DFT results

We ran r²SCAN+U on TaMoO5 (C2/c) and found that its shortest Mo–O bond length is 1.86 angstrom and its shortest Ta–O bond length is 1.93 angstrom.